{"formula": "Nb2Al", "sg": "P42/mnm", "xc": "DFT (r2SCAN)", "energy above hull (E_hull) [meV atom⁻¹]": 0.0, "cohesive energy of the solid [eV/atom]": 5.83, "DOS at EF [per eV per atom]": 0.61, "unrenormalized Sommerfeld coefficient γ0 [mJ/(mol K²)]": 4.32, "theoretical density [g/cm^3]": 6.89, "experiment": "density 6.87 g/cm³"}
{"formula": "Mo4Au3O12", "sg": "Im-3", "case": "-1% biaxial strain in the (001) plane", "xc": "PBEsol+DMFT", "Sommerfeld parameter γ [mJ/(mol K²)]": 18.73}
{"formula": "CoRh2Se4", "sg": "C2/m", "case": "strained +3.6% in shear between [001] and [010]", "xc": "PBEsol+DMFT", "Sommerfeld parameter γ [mJ/(mol K²)]": 15.372}
{"formula": "Ni2AuPb", "sg": "Fm-3m", "xc": "DFT-PBEsol", "lowest ω_opt(Γ) (< 0 if imaginary) [cm⁻¹]": 116.6, "isotropically averaged linear thermal expansion coefficient (TEC) at 300 K [ppm/°C]": 18.38, "mean Gruneisen parameter ⟨γ⟩ (300 K)": 3.029, "heat capacity at 300 K under constant pressure [J/(mol K)]": 103.72, "S(298.15 K) [J/(mol K)]": 177.08}
{"formula": "Y2ScP2", "sg": "P4/mbm", "xc": "DFT (r2SCAN)", "energy above hull (E_hull) [meV atom⁻¹]": 71, "cohesive energy of the solid [eV/atom]": 5.23, "DOS at EF [per eV per atom]": 0.77, "unrenormalized Sommerfeld coefficient γ0 [mJ/(mol K²)]": 9.10, "theoretical density [g/cm^3]": 4.46}
{"formula": "GaAl3N4", "sg": "Pm", "xc": "PET-OMAD-S (machine-learned potential)", "lowest ω_opt(Γ) (< 0 if imaginary) [cm⁻¹]": 165.0, "isotropically averaged linear thermal expansion coefficient (TEC) at 300 K [ppm/°C]": 3.380, "mean Gruneisen parameter ⟨γ⟩ (300 K)": 0.781, "heat capacity at 300 K under constant pressure [J/(mol K)]": 128.48, "S(298.15 K) [J/(mol K)]": 95.36}
{"formula": "Sc3NbO", "sg": "Pm-3m", "xc": "PBEsol+DMFT", "Sommerfeld parameter γ [mJ/(mol K²)]": 20.025}
{"formula": "Ba5Sr4", "sg": "I4/mmm", "xc": "DFT (r2SCAN)", "energy above hull (E_hull) [meV atom⁻¹]": 25, "cohesive energy of the solid [eV/atom]": 1.92, "DOS at EF [per eV per atom]": 1.01, "unrenormalized Sommerfeld coefficient γ0 [mJ/(mol K²)]": 21.51, "theoretical density [g/cm^3]": 3.06}
{"formula": "RhAgIr6", "sg": "P4/mmm", "xc": "PBEsol+DMFT", "Sommerfeld parameter γ [mJ/(mol K²)]": 25.440}
{"formula": "Ba3RhBi", "sg": "Pm-3m", "xc": "r2SCAN+rVV10", "energy above hull (E_hull) [meV atom⁻¹]": 63, "cohesive energy of the solid [eV/atom]": 3.68, "DOS at EF [per eV per atom]": 0.20, "unrenormalized Sommerfeld coefficient γ0 [mJ/(mol K²)]": 2.40, "theoretical density [g/cm^3]": 6.25, "formation energy with SOC [eV/atom]": -0.654}
{"formula": "VRu3", "sg": "Pm-3m", "xc": "PBEsol+DMFT", "Sommerfeld parameter γ [mJ/(mol K²)]": 12.492}
{"formula": "Zr0.82La0.18OxNy glass (N/(N+O) = 0.42)", "xc": "r2SCAN+rVV10", "remark": "a learned potential made the glass", "vibrational entropy S_vib at 300 K [k_B per atom]": 2.44, "zero-point energy (ZPE) [meV atom⁻¹]": 64.8}